{"formula": "Sr3Ca2Hf4O13", "sg": "Cmc21", "xc": "HSE06 with spin-orbit coupling", "E_g (HSE06+SOC) [eV]": 5.88, "HSE06 spin-splitting energy ΔE at the VBM [meV]": 15, "linear spin-splitting coefficient at the valence band maximum (HSE06) [eV Å]": 0.19, "HSE06 Rashba fraction of the VBM spin texture [%]": 52, "HSE06 share of the spin texture along one axis near the VBM [%]": 100, "HSE06 overall share of valence-band-edge spins along a single axis [%]": 98}